Calculated properties

DFT-HSE06 gives CoI2 in P-3m1 (remark: doubtful: the run may have ended in a false, metastable or unconverged electronic or spin state; other calculations of this phase find no net moment) a total spin moment per formula unit of 1.00 μB. DFT-HSE06 gives TaMnRu2 in P4/mmm (remark: other calculations of this phase find no net moment) a total magnetic moment of 4.08 μB per formula unit. r²SCAN+U predicts that Li2MoF4 in C2/m has a total spin moment of 0.00 μB/formula unit. DFT-r2SCAN gives Ni3RhAs3Te2 in R3m a net magnetic moment of 0.00 μB per formula unit. r²SCAN+rVV10 gives CsTaAs2 in I-42d a net magnetic moment of 0.00 μB/formula unit. DFT-r2SCAN gives KCrO2 in C2/m a magnetic moment per formula unit of 0.00 μB. optB86b-vdW gives Mn2Sb in P-62m (remark: another spin order may be lower) a total spin moment of 5.33 μB per formula unit. DFT-r2SCAN predicts that Mn2FeCoAl4 in C2/m has a magnetic moment per formula unit of 0.00 μB. DFT-r2SCAN predicts that VMoSe4 in P-6m2 has a total magnetic moment per formula unit of 0.99 Bohr magnetons. DFT-r2SCAN gives Mo6Fe7 in R-3m a total spin moment per formula unit of 0.00 μB. DFT-r2SCAN gives NdB2C in R-3m (remark: 4f moments left out) a total spin moment per formula unit of 0.00 μB. DFT-PBEsol gives PbOsF6 in R-3m (remark: another spin order may be lower) a total spin moment of 2.0 μB/formula unit. DFT-PBE predicts that CsCoCl3 in P63/mmc has a net magnetic moment of 0.00 μB/formula unit. DFT-r2SCAN gives Pd5Mn2Sb in I4/mmm a total magnetic moment per formula unit of 0.00 Bohr magnetons. DFT-PBEsol gives MnAl2B6 in R-3m (remark: other calculations of this phase find no net moment) a net moment per formula unit of 0.96 μB. mBEEF predicts that USbAs in P4/nmm (remark: other calculations of this phase find no net moment) has a magnetic moment of 1.60 μB/formula unit.